{"compound": "amorphous Zr41Hf37La22 oxide", "method": "r2SCAN+rVV10", "remark": "a learned potential made the glass", "average Hf Born effective charge Z* [e]": 4.90, "average La Born effective charge Z* [e]": 4.32, "average O Born effective charge Z* [e]": -2.54, "average Zr Born effective charge Z* [e]": 4.97}
{"compound": "amorphous Ta65Zr27Si8 oxide", "method": "r2SCAN+rVV10", "remark": "a learned potential made the glass", "average O Born effective charge Z* [e]": -2.46, "average Si Born effective charge Z* [e]": 3.87, "average Ta Born effective charge Z* [e]": 6.06, "average Zr Born effective charge Z* [e]": 5.48}
{"compound": "amorphous Al0.54Hf0.46O1.603N0.084", "method": "r2SCAN+rVV10", "remark": "a learned potential made the glass", "average Al Born effective charge Z* [e]": 2.91, "average Hf Born effective charge Z* [e]": 4.71, "average N Born effective charge Z* [e]": -2.67, "average O Born effective charge Z* [e]": -2.19}
{"compound": "amorphous 62.4ZrO2·15.6Ta2O5·22TiO2", "method": "r2SCAN+rVV10", "remark": "a learned potential made the glass", "average O Born effective charge Z* [e]": -2.55, "average Ta Born effective charge Z* [e]": 6.02, "average Ti Born effective charge Z* [e]": 4.80, "average Zr Born effective charge Z* [e]": 5.36}
{"compound": "amorphous 80.9HfO2·9.3Al2O3·9.8SiO2", "method": "r2SCAN+rVV10", "remark": "a learned potential made the glass", "average Al Born effective charge Z* [e]": 3.01, "average Hf Born effective charge Z* [e]": 4.87, "average O Born effective charge Z* [e]": -2.33, "average Si Born effective charge Z* [e]": 3.62}
{"compound": "amorphous 61.3Nb2O5·38.7TiO2", "method": "r2SCAN+rVV10", "remark": "a learned potential made the glass", "average Nb Born effective charge Z* [e]": 6.33, "average O Born effective charge Z* [e]": -2.57, "average Ti Born effective charge Z* [e]": 5.40}
{"compound": "amorphous Si0.87B0.13O1.336N0.399", "method": "r2SCAN+rVV10", "remark": "a learned potential made the glass", "average B Born effective charge Z* [e]": 2.06, "average N Born effective charge Z* [e]": -1.95, "average O Born effective charge Z* [e]": -1.67, "average Si Born effective charge Z* [e]": 3.14}
{"compound": "amorphous Si0.88Al0.12O1.031N0.606", "method": "r2SCAN+rVV10", "remark": "a learned potential made the glass", "average Al Born effective charge Z* [e]": 2.75, "average N Born effective charge Z* [e]": -2.14, "average O Born effective charge Z* [e]": -1.80, "average Si Born effective charge Z* [e]": 3.21}
{"compound": "amorphous B53Si47 oxynitride with 45% N", "method": "r2SCAN+rVV10", "remark": "a learned potential made the glass", "average B Born effective charge Z* [e]": 2.06, "average N Born effective charge Z* [e]": -2.01, "average O Born effective charge Z* [e]": -1.74, "average Si Born effective charge Z* [e]": 3.28}
{"compound": "amorphous Sb15Te10Se75", "method": "r2SCAN+rVV10", "remark": "a learned potential made the glass", "average Sb Born effective charge Z* [e]": 3.12, "average Se Born effective charge Z* [e]": -0.85, "average Te Born effective charge Z* [e]": 1.29}
{"compound": "amorphous B47N41H12 at 2.816 g/cm³", "method": "r2SCAN+rVV10", "remark": "a learned potential made the glass; the glass is under strong stress", "average B Born effective charge Z* [e]": 1.83, "average H Born effective charge Z* [e]": -0.07, "average N Born effective charge Z* [e]": -2.10}
{"compound": "amorphous SiO0.396N1.07", "method": "r2SCAN+rVV10", "remark": "a learned potential made the glass", "average N Born effective charge Z* [e]": -2.34, "average O Born effective charge Z* [e]": -1.95, "average Si Born effective charge Z* [e]": 3.27}
{"compound": "amorphous 82TiO2·18BaO", "method": "r2SCAN+rVV10", "remark": "a learned potential made the glass", "average Ba Born effective charge Z* [e]": 2.93, "average O Born effective charge Z* [e]": -2.51, "average Ti Born effective charge Z* [e]": 4.92}